Computed values

## molybdenum phosphide (10-11)/V₂B₃ (010)
r2SCAN+rVV10 results
work of separation: 4.98 J/m²
shortest distance across: 2.34 Å
contact potential: 0.34 eV

## monoclinic CdOsBr₆ (C2/m)
r2SCAN+rVV10 shifted to the HSE06 gap results
computed onset above band gap: 0.08 eV
onset of direct absorption at 10 per μm: 2.27 eV
direct absorption at 589 nm: 1.0 per μm
efficiency of an ideal solar cell 0.5 μm thick by direct absorption: 23.9 %

## LaNbO (P-1)
r2SCAN results
magnetic moment: 0.00 μB per atom

## cubic NbRu₂Zn (Fm-3m)
MACE-MPA-0 (machine-learned potential) results
shear modulus (Hill average): 102.4 GPa
Young's modulus (Hill average): 267.6 GPa
elastic constant C11: 354.9 GPa
elastic constant C12: 168.5 GPa
elastic constant C44: 109.1 GPa
Poisson's ratio (Hill average): 0.307

## LaPdAl2 (Cmcm)
r2SCAN results
volume: 21.9 Å³ per atom

## SrGeV2O8 (P-3)
r2SCAN results
bulk modulus: 38 GPa

## rhombohedral InSbTe₂ (R3m), at 300 kelvin
r2SCAN+rVV10 results
frequency below which heat is carried (50%): 32 cm-1
frequency below which heat is carried (90%): 106 cm-1

## tetragonal CaRuPdSi₂ (I-4m2)
r2SCAN results
reflectance (450 nm): 44 %
reflectance (550 nm): 46 %
reflectance (633 nm): 55 %
reflectance (650 nm): 55 %

## interface of AlAs₀.₅₆₂₅Sb₀.₄₃₇₅ with In₀.₂₅Al₀.₇₅As, coherently strained to (001)-oriented InP
HSE06 + spin-orbit coupling results
electron barrier from the first layer into the second: -0.066 eV
hole barrier from the first layer into the second: 0.267 eV
computed first layer's gap: 1.553 eV
computed second layer's gap: 1.753 eV

## trigonal Na₁₄Mg₂Te₉ (P-3), Na vacancy (VNa), 2c site (0, 0, 0.25)
r2SCAN+rVV10 with HSE06 band edges results
remark: further charges may be stable
zero phonon line (electron capture at charge 0): 2.08 eV
relaxation energy (electron capture at charge 0): 0.51 eV
mean phonon energy (electron capture at charge 0): 20 meV
lower bound on the Huang Rhys factor (electron capture at charge 0): 25.6
classical barrier to nonradiative capture (electron capture at charge 0): 1.20 eV
emission peak if radiative (electron capture at charge 0): 1.57 eV

## Pt4Si (Pmma)
r2SCAN results
remark: the magnetic order is undecided
magnetic moment: 0.05 μB per atom

## rhombohedral La₆WO₁₂ (R-3)
r2SCAN results
field gradient Vzz (La): -19.9 ×10²¹ V/m²
field gradient's asymmetry (La): 0.55
quadrupole coupling size (La): 99.2 MHz
highest NQR line (La): 20.6 MHz
field gradient Vzz (W): 15.1 ×10²¹ V/m²
field gradient's asymmetry (W): 0.00

## monoclinic Na₂Cu₂SnTe₄ (C2/m)
r2SCAN results
density: 5.510 g/cm³
mean distance to the nearest neighbour: 2.797 Å
lattice constant a: 15.98 Å
lattice constant b: 4.144 Å
lattice constant c: 8.120 Å
β of the conventional cell: 116.0 °

## tetragonal Na₅ErMo₄O₁₆ (I4₁/a)
r2SCAN results
electronic permittivity: 3.14
ionic permittivity: 4.56
refractive index: 1.77
birefringence: 0.016
reflectance below the gap: 0.078
electronic polarisability: 36.1 Å³ per formula unit

## Sr4SbTe2Cl (I4/mmm)
PBEsol results
computed smallest direct gap: 0.993 eV

## tetragonal CuMgO₂ (I4₁/amd), at 300 kelvin
r2SCAN results
frequency below which heat is carried (50%): 91 cm-1
frequency below which heat is carried (90%): 268 cm-1

## ZnMnO2 (P3m1)
r2SCAN results
bulk modulus: 131 GPa

## monoclinic InNbF₈ (P2/c)
r2SCAN+rVV10 results
magnetic moment: 0.00 μB per atom

## alpha-molybdenum diboride (P6/mmm), Zr incorporated on the Mo sublattice (ZrMo), 12.5% Zr-doped
r2SCAN+D3(BJ) results
density of states within about 0.4 eV of the Fermi level: 0.424 states/eV per atom

## monoclinic GePbCSn (Cc), under 5 GPa pressure
B3PW91 results
volume: 21.6 Å³ per atom

## cubic Sc₃AlO (Pm-3m), +3% equibiaxial strain in (111)
r2SCAN results
volume: 17.6 Å³ per atom

## AgSnSeS (P4mm)
r2SCAN+rVV10 results
field gradient Vzz (Ag): 4.37 ×10²¹ V/m²
field gradient's asymmetry (Ag): 0.00
field gradient Vzz (Sn): -12.9 ×10²¹ V/m²
field gradient's asymmetry (Sn): 0.00
field gradient Vzz (Se): -22.1 ×10²¹ V/m²
field gradient's asymmetry (Se): 0.00

## orthorhombic barium silicide (Pnma), Si vacancy (VSi), 4c site (0.41, 0.25, 0.59)
r2SCAN with HSE06 band edges results
unpaired electrons (charge +2): 0.00
unpaired electrons (charge +1): 1
unpaired electrons (charge 0): 2

## Ga3Al5N7As (P3m1)
LAK results
remark: doubtful: it includes the strain energy of another functional's geometry
formation energy: -0.98 eV per atom